Computed values

Within r²SCAN, Sm18Si4As17 (space group P3m1) is found to have a unit cell volume (Z = 2) of 1986 Å³ and a volume per atom of 25.46 Å³.